Computed values

ZnInGaTeSe3 (P1, no. 1); r²SCAN+rVV10 shifted to the HSE06 gap; n(589 nm) at 55° from the a axis 2.96; n(589 nm) at 32° from the b axis 3.03; RI at 589 nm (17° from the c axis) 3.07